* tetragonal CsAuI3 (I4/mmm): PET-MAD-S 1.6 (machine-learned potential) unit-cell volume 832.6 Å³, number of atoms in the cell 20
* MgMoO₃ (Pnma, orthorhombic): r²SCAN+U unit-cell volume 214.0 Å³, number of atoms in the cell 20
* Ga₂AlSb₃ (P3m1, trigonal): PET-OMAD-S+D3(BJ) (machine-learned potential) unit-cell volume (6 atoms) 166.4 Å³, volume per atom 27.73 Å³
* Ca₂Hg₂SiGe (P6̄m2, hexagonal): MS0 unit-cell volume 144.2 Å³, number of atoms in the cell 6, volume per atom 24.03 Å³
* Zr₄AgCu (P4/mmm, tetragonal): DFT-HSE06 unit-cell volume (6 atoms) 122.7 Å³, volume per atom 20.45 Å³
* Bi₆IO₁₂ (R3̄, rhombohedral): DFT-r2SCAN unit-cell volume (hexagonal axes, Z = 3) 906.3 Å³
* Al₂VTe₄ (P3̄m1, trigonal): r²SCAN+rVV10 unit-cell volume (7 atoms) 209.6 Å³
* NiPtO₃ (R3̄, rhombohedral): DFT-r2SCAN unit-cell volume (hexagonal axes, Z = 6) 315.0 Å³
* HfTi2 (P-6m2): SCAN unit-cell volume (Z = 1) 55.11 Å³, volume per atom 18.37 Å³
* VNi₄Zn₃ (I4/mmm, tetragonal): DFT-r2SCAN unit-cell volume 189.3 Å³, number of atoms in the cell 16, volume per atom 11.83 Å³
* Pb₄SSeTe₂ (R3m, rhombohedral): HSE03 unit-cell volume (hexagonal axes, 24 atoms) 747.9 Å³
* quartz (silicon dioxide) (P3₂21, trigonal): non-SCC DFTB (tight binding) unit-cell volume (Z = 3) 110.7 Å³